DFT results

perovskite bismuth indate (Pna2_1, no. 33), neutral bismuth-site vacancy (V_Bi), bismuth-rich environment by r2SCAN => energy of formation 5.48 eV